Within r2SCAN, ZrNi2P2 (I4/mmm, #139) is found to have a formation energy of -0.91 eV atom⁻¹.
Within HSE06, Cu2CdSiTe2S2 (C2, #5) is found to have a formation energy of -0.45 eV atom⁻¹.
Within r2SCAN, In15GaSn4 (P4/mmm, #123) is found to have a formation energy of 0.06 eV atom⁻¹.
Rb4AgI5 (I4, #79) was studied in r²SCAN+rVV10, where its formation energy equals -1.38 eV atom⁻¹.
Within r2SCAN, MnNb3S6 (P6322, #182) is found to have a formation energy of -1.32 eV atom⁻¹.
Y4SiS3 (I4/mmm, #139) was studied in r2SCAN, where its formation energy equals -2.00 eV atom⁻¹.
C3H4N6O (P21/c) was studied in r²SCAN+rVV10, where its formation energy equals 0.15 eV atom⁻¹.
CaLaTeSe (P4mm, #99) (4:4 superlattice) was studied in vdW-DF-cx (remark: doubtful: it includes the strain energy of another functional's geometry), where its formation energy equals -1.84 eV atom⁻¹.